r²SCAN predicts that an interstitial Al atom in hexagonal Ni7B3 in No. 186 has a difference in total cell magnetic moment (with minus without one interstitial Al atom) of 0.00 μB.